First-principles data

Q: What does GGA-PBE give for ZrSi2-type HfGe2?
A: The unit cell volume (12 atoms) is 219.9 Å³ and the volume per atom is 18.33 Å³.

Task: estimate the r²SCAN result for Zr2Pt2Sn (P42/mnm).
Answer: cell volume V 387.6 Å³ and number of atoms in the cell 20

Q: What does GGA-PBE give for InVO4-III?
A: The unit-cell volume is 339.6 Å³ and the number of formula units Z is 4.

Q: What does r²SCAN+rVV10 give for Cs2Pd (P63/mmc)?
A: The conventional cell volume (Z = 2) is 232.1 Å³ and the volume per atom is 38.69 Å³.

Q: What does r²SCAN+D4 give for AuI (P42/ncm)?
A: The unit cell volume is 262.7 Å³ and the number of formula units Z is 4.

Task: estimate the r²SCAN result for Ag3P11 (Cm).
Answer: volume of the unit cell (Z = 2) 575.1 Å³

Task: estimate the GGA-PBE result for GaAlBN3 (P3m1).
Answer: unit-cell volume (Z = 2) 113.7 Å³

Task: estimate the r²SCAN+rVV10 result for RbV2As2 (I4/mmm).
Answer: volume of the unit cell (Z = 2) 234.5 Å³

Task: estimate the HSE result for BaTi2Ir2 (I4/mmm).
Answer: unit cell volume 210.9 Å³ and number of formula units Z 2

Task: estimate the WC result for Na3F2Cl (P-3m1).
Answer: cell volume V 93.84 Å³, number of atoms in the cell 6 and volume per atom 15.64 Å³

Task: estimate the r²SCAN result for Ti2AlN (P63/mmc).
Answer: volume of the conventional unit cell (Z = 2) 104.5 Å³

Q: What does PET-OMAD-S (machine-learned potential) give for GeS2 (Fdd2)?
A: The unit cell volume is 1977 Å³, the number of atoms in the cell is 72 and the volume per atom is 27.46 Å³.